When Br6IrRh (C2, #5) is calculated with r²SCAN+rVV10, the electron mass (at 5° from [101]) is 0.86 m_e, the electron mass (along b) is 4.5 m_e and the electron mass (at 5° from [10−1]) is 12 m_e.

We ran r2SCAN on Na2O5Si2 (P21/c, #14) (temp. 300 K) and found that its median free path (heat carriers) is 23 nm, its median speed (heat carriers) is 3.3 km/s and its median lifetime (heat carriers) is 6.0 ps.

When In3NiRu2Sc3 (P-62m, #189) is calculated with r2SCAN, the permittivity at 633 nm (ε1) is 0.48 and the permittivity at 633 nm (ε2) is 17.

When AgCrO8S2 (C2/m, #12) is calculated with r²SCAN+U, the mean on site force constant (Ag) is 42 N/m, the mean on site force constant (Cr) is 362 N/m, the mean on site force constant (S) is 1198 N/m and the mean on site force constant (O) is 370 N/m.

We ran r²SCAN+rVV10 on the Y3TaO7(110)/tetragonal ZrO2(101) interface and found that its work of separation is 2.96 J/m², its shortest distance across is 2.03 Å and its interface dipole is -0.336 eV.

When a Hf vacancy defect (Vac_Hf) in baddeleyite-type HfO2 is calculated with r²SCAN with HSE06 band edges (remark: further charges may be stable), the emission width at 300 K (electron capture at charge -3) is 0.72 eV.

We ran r²SCAN+rVV10 on CsEuS4Ta (P21/m, #11) and found that its energy above hull is 21 meV/atom, its cohesive energy is 5.09 eV/atom, its density is 4.69 g/cm³ and its formation energy with spin-orbit coupling is -1.688 eV/atom.

We ran HSE06 on AgBr9Mn2Rb3 (P-3m1, #164) and found that its calculated gap of one spin is 4.62 eV.